orthorhombic K₂MgTe₂ (Ibam, orthorhombic); r2SCAN+rVV10; mean Bader charge on potassium atoms 0.80 e; mean Bader charge on magnesium atoms 1.59 e; mean Bader charge on tellurium atoms -1.60 e
C22H32N2O11 (P1); r2SCAN+rVV10; stiffness coefficient c24 0.3 GPa; stiffness coefficient c25 1.0 GPa; stiffness coefficient c26 1.7 GPa; stiffness coefficient c34 0.0 GPa; stiffness coefficient c35 0.8 GPa; stiffness coefficient c36 0.3 GPa
tetragonal MgHgPbSiP₄ (I4̄, tetragonal); DFT-HSE06; hole effective mass (harmonic mean over directions) 0.292 m₀; ΔE_mix vs. I4̄ MgHgSi₂P₄ and I4̄ MgHgPb₂P₄ 3.694 meV/atom
orthorhombic Tl₃PS₄ (Pnma, orthorhombic), lattice parameters and atomic positions from r2SCAN+rVV10; LC-ωPBE; calculated energy band gap 6.99 eV; vs expt.: band gap 2.0 eV (from S K emission and absorption edges, error 0.2 eV, X-ray emission and absorption)
monoclinic Ta₈NbMo₂ (C2/m, monoclinic); DFT-r2SCAN; calculated energy band gap 0.00 eV
tetragonal CaPt₂Al₉ (I4₁/amd, tetragonal); DFT-r2SCAN; calcium 3d density of states at the Fermi energy per eV per calcium atom 0.27; platinum 5d density of states at the Fermi energy per eV per platinum atom 0.15; aluminum 3p density of states at the Fermi energy per eV per aluminum atom 0.20
tetragonal MgNi₂Cu (I4/mmm, tetragonal); DFT-r2SCAN; Vzz at the Mg nucleus -0.34 ×10²¹ V/m²; magnesium electric field gradient (EFG) asymmetry parameter 0.00; abs(CQ) for Mg 1.62 MHz; highest Mg NQR frequency 0.487 MHz; Vzz at the Ni nucleus 1.11 ×10²¹ V/m²; nickel electric field gradient (EFG) asymmetry parameter 0.00
hexagonal RbScTe₂ (P6₃/mmc, hexagonal), (0001) biaxial strain, ε∥ = +1.6%, ε⊥ = 0; PET-OMAD-S (machine-learned potential); strain energy 3.674 meV/atom; average in-plane stress (σxx + σyy)/2 (tensile > 0) 1.087 GPa
Ba2Pd3AuSn4 (P-4m2); DFT-r2SCAN; tin 5s occupation number per atom 1.6; occupied Sn 5s band centre relative to EF -7.30 eV; tin 5p occupation number per atom 3.0; occupied Sn 5p band centre relative to EF -2.57 eV
tetragonal Sr₃MgIn₂ (P4/mmm, tetragonal); vdW-DF-cx (remark: doubtful: it includes the strain energy of another functional's geometry); formation enthalpy -0.42 eV/atom
C22H16Cl4CuS18 (P-1); r2SCAN+rVV10; saturation magnetization 0.013 T
hexagonal RaMnO₃ (P6₃/mmc, hexagonal); r2SCAN + spin-orbit coupling; manganese orbital moment m_orb for S ∥ c -0.009 μ_B; μ_orb of Mn (spins ∥ b) -0.011 μ_B